r²SCAN gives tetragonal Cu3Hg4Ga (P4/mmm) a formation enthalpy of 0.15 eV atom⁻¹.
r²SCAN predicts that orthorhombic Sr3AuPO2 (Pmm2) has a formation enthalpy of -1.92 eV atom⁻¹.
r²SCAN predicts that RbPu(AsO4)2 (P-1) has a formation enthalpy of -1.92 eV atom⁻¹.
r²SCAN predicts that triclinic HfMo3O6 (P-1) (no spin) has a formation enthalpy of -2.26 eV atom⁻¹.
r²SCAN gives orthorhombic Nd3Os (Pnma) a formation enthalpy of -0.12 eV atom⁻¹.
SCAN+rVV10 predicts that rhombohedral MgHg2ZnS4 (R3m) (remark: doubtful: it includes the strain energy of another functional's geometry) has a formation enthalpy of -0.74 eV atom⁻¹.
r²SCAN gives Y4MnGa12 (Im-3m) a formation enthalpy of -0.57 eV atom⁻¹.
r²SCAN predicts that LuVNO (P4/mmm) has a formation enthalpy of -2.19 eV atom⁻¹.
r2SCAN+rVV10 predicts that monoclinic Tm2RuSn2 (C2/m) has a formation enthalpy of -0.70 eV atom⁻¹.
r2SCAN+rVV10 gives monoclinic GaIn3As2Sb2 (Pm) a formation enthalpy of -0.23 eV atom⁻¹.
r2SCAN+U gives monoclinic CoGa2O5 (C2/m) a formation enthalpy of -1.68 eV atom⁻¹.
PET-OMAD-S (machine-learned potential) gives orthorhombic Pb7HgTe8 (Pmmm) a formation enthalpy of -0.32 eV atom⁻¹.
r²SCAN gives BaSrAu2 (P4/mmm) a formation enthalpy of -0.76 eV atom⁻¹.
rVV10 gives barite-type strontium sulfate a formation enthalpy of -2.32 eV atom⁻¹. When SrSO4 (Pnma) is measured, the formation enthalpy is -1453.1 kJ/mol (298 K).
r2SCAN+rVV10 predicts that 8H-CdI2 (P3m1) has a formation enthalpy of -0.71 eV atom⁻¹. Experiment gives CdI2 (phase not stated) a formation enthalpy of -204 kJ/mol, or -0.70467 eV/atom (298 K).
LDA predicts that černýite (copper cadmium tin sulfide) (remark: doubtful: it includes the strain energy of another functional's geometry) has a formation enthalpy of -0.49 eV atom⁻¹.
r2SCAN+U predicts that tetragonal MgFeSi4O10 (P4/ncc) has a formation enthalpy of -2.88 eV atom⁻¹.
r²SCAN gives CrNi14Cu (P4/mmm) a formation enthalpy of 0.03 eV atom⁻¹.
r²SCAN predicts that monoclinic Ba6Pt3Ag (P2_1/m) has a formation enthalpy of -0.64 eV atom⁻¹.
r²SCAN predicts that tetragonal Sc13N15 (P4/mmm) has a formation enthalpy of -1.98 eV atom⁻¹.
r²SCAN predicts that monoclinic RbAu(N3)4 (C2/c) has a formation enthalpy of 0.49 eV atom⁻¹.
r2SCAN+rVV10 predicts that tetragonal LiScSb4O8 (P-4b2) has a formation enthalpy of -1.99 eV atom⁻¹.
r²SCAN gives orthorhombic FeNiSi (Pnma) a formation enthalpy of -0.35 eV atom⁻¹.
vdW-DF2 gives monoclinic La8Al2Sb2Se3S (C2/m) (remark: doubtful: it includes the strain energy of another functional's geometry) a formation enthalpy of -1.39 eV atom⁻¹.